Calculated properties

Task: estimate the r2SCAN result for FeCoAs2 (P21/m).
Answer: formation enthalpy -0.13 eV atom⁻¹

Task: estimate the r2SCAN+rVV10 result for FeKO$_6$Te (Imma, no. 74).
Answer: formation enthalpy -1.35 eV atom⁻¹

Q: What does r2SCAN+D4 give for Cl$_2$OTi (Imm2, no. 44)?
A: The formation enthalpy is -2.35 eV atom⁻¹.

Q: What does r2SCAN give for GeLaRh (I4$_1$md, no. 109)?
A: The formation enthalpy is -0.96 eV atom⁻¹.